Simulation summary

* trigonal Cs3Sb2Br6Cl3 in #164: r2SCAN+rVV10 volume of the unit cell 486.8 Å³, number of atoms in the cell 14
* tetragonal Cu4TiS4 in #121: r2SCANh cell volume 311.0 Å³, number of atoms in the cell 18, volume per atom 17.28 Å³
* rhombohedral B4NP3 in #160: GFN1-xTB (tight binding) unit cell volume (hexagonal axes, 24 atoms) 251.7 Å³
* tetragonal HfTiCoIn in #99: DFT (LDA) unit-cell volume (Z = 1) 64.97 Å³
* tetragonal CsKH2I4 in #97: MS0 volume of the unit cell 645.5 Å³, number of formula units Z 2
* tetragonal ZrHf2Ru in #99: r2SCAN+SOC cell volume V (Z = 1) 78.72 Å³
* hexagonal HfTiC in #194: DFT-PBEsol volume of the unit cell 170.4 Å³, number of formula units Z 4, volume per atom 14.20 Å³
* NiO in R-3m: SevenNet-l3i5 (machine-learned potential) unit-cell volume (hexagonal axes) 56.50 Å³, number of atoms in the cell 6, volume per atom 9.417 Å³
* tetragonal Ni5Pd4 in #139: DFT-r2SCAN unit cell volume (Z = 2) 227.7 Å³, volume per atom 12.65 Å³
* YAl in Cmcm: MACE-MPA-0 (machine-learned potential) unit cell volume 194.8 Å³, number of atoms in the cell 8
* rock-salt hafnium mononitride in #225: DFT-PBE conventional cell volume (8 atoms) 93.70 Å³
* orthorhombic Ni2CoNpO8 in #65: r2SCAN+U volume of the unit cell (24 atoms) 252.0 Å³, volume per atom 10.50 Å³
* Rh in Fm-3m: MEAM (force field) cell volume 54.87 Å³, number of atoms in the cell 4, volume per atom 13.72 Å³
* orthorhombic SrAc2Te3 in #71: r2SCAN+rVV10 volume of the unit cell 442.7 Å³, number of atoms in the cell 12
* NaNiGe in P4/nmm: r2SCAN+rVV10 cell volume (6 atoms) 108.2 Å³, volume per atom 18.04 Å³
* rhombohedral KFeS3 in #166: PET-OMat-S (machine-learned potential) volume of the unit cell (hexagonal axes, 30 atoms) 676.5 Å³
* orthorhombic Ba2PtCuAl4 in #38: DFT-HSE06 volume of the unit cell (16 atoms) 387.2 Å³
* cubic Pt3Au in #221: DFT-PBEsol volume of the unit cell 61.86 Å³, number of atoms in the cell 4, volume per atom 15.47 Å³
* monoclinic Au3Ag7 in #12: HISS cell volume V (Z = 2) 352.3 Å³
* orthorhombic Fe2Co3PtNi2 in #47: DFT-PBEsol cell volume 90.18 Å³, number of formula units Z 1
* triclinic antimony(III) sulfide in #2: PET-OMat-S+D3(BJ) (machine-learned potential) (remark: doubtful: it relaxed to a cell whose proportions differ from the given one's by over 8%) cell volume 517.0 Å³, number of formula units Z 4
* monoclinic Li4RhTa7O22 in #5: r2SCANh unit cell volume (68 atoms) 801.7 Å³
* cubic Ga4AsP3 in #215: SevenNet-0 (machine-learned potential) cell volume 171.7 Å³, number of formula units Z 1, volume per atom 21.47 Å³
* orthorhombic Ti6MoCo5 in #71: DFT-PBEsol cell volume 313.7 Å³, number of formula units Z 2
* monoclinic lithium metaborate: DFT-PBEsol unit cell volume (Z = 4) 148.1 Å³
* orthorhombic Nb4V2CuAu3 in #38: DFT-r2SCAN cell volume (Z = 2) 325.6 Å³
* cubic Tl2ZnMnF6 in #225: r2SCAN+U volume of the unit cell 584.8 Å³, number of formula units Z 4
* AgCu3S8 in C2/m: r2SCAN+rVV10 unit cell volume 408.2 Å³, number of formula units Z 2, volume per atom 17.01 Å³
* LaYO2I2 in Imma: DFT (LDA) volume of the conventional unit cell (Z = 4) 564.6 Å³, volume per atom 23.53 Å³
* hexagonal Y2SSe2 in #187: DFT-PBE volume of the unit cell 149.7 Å³, number of formula units Z 1, volume per atom 29.95 Å³
* monoclinic Hg3STe2 in #9: DFT-HSE06 unit cell volume (Z = 4) 767.0 Å³
* orthorhombic Mg2Cd2S3Se in #38: rSCAN conventional cell volume (16 atoms) 396.0 Å³, volume per atom 24.75 Å³